DFT results

When ScPtCu [Cmcm] is calculated with r2SCAN, the imaginary part of the interband dielectric function at 0.5 eV is 24, the imaginary part of the interband dielectric function at 0.75 eV is 15, the imaginary part of the interband dielectric function at 1 eV is 16, the imaginary part of the interband dielectric function at 1.25 eV is 20, the imaginary part of the interband dielectric function at 1.5 eV is 19 and the imaginary part of the interband dielectric function at 2 eV is 16.
We ran r2SCAN on YMoN2 [Pnma] and found that its imaginary part of the interband dielectric function at 3 eV is 14 and its imaginary part of the interband dielectric function at 5 eV is 8.0.
We ran r2SCAN on silver tellurate [C2/m] and found that its imaginary part of the interband dielectric function at 3 eV is 2.5 and its imaginary part of the interband dielectric function at 5 eV is 3.0.
When La2Th [I4/mmm] is calculated with r2SCAN, the imaginary part of the interband dielectric function at 0.5 eV is 106, the imaginary part of the interband dielectric function at 0.75 eV is 78, the imaginary part of the interband dielectric function at 1 eV is 72, the imaginary part of the interband dielectric function at 1.25 eV is 53, the imaginary part of the interband dielectric function at 1.5 eV is 43 and the imaginary part of the interband dielectric function at 2 eV is 26.
We ran r²SCAN+rVV10 on Ba2SiAsP [Pmmn] and found that its imaginary part of the interband dielectric function at 3 eV is 7.1 and its imaginary part of the interband dielectric function at 5 eV is 6.6.
We ran r2SCAN on YRh2Sb2 [P4/nmm] and found that its imaginary part of the interband dielectric function at 3 eV is 11 and its imaginary part of the interband dielectric function at 5 eV is 8.0.
When Hf2PtZn [P4/mmm] is calculated with r2SCAN, the imaginary part of the interband dielectric function at 0.5 eV is 46, the imaginary part of the interband dielectric function at 0.75 eV is 30, the imaginary part of the interband dielectric function at 1 eV is 30, the imaginary part of the interband dielectric function at 1.25 eV is 29, the imaginary part of the interband dielectric function at 1.5 eV is 25 and the imaginary part of the interband dielectric function at 2 eV is 21.
We ran r2SCAN on Mg2Au4InSn [R-3m] and found that its imaginary part of the interband dielectric function at 3 eV is 5.6 and its imaginary part of the interband dielectric function at 5 eV is 3.2.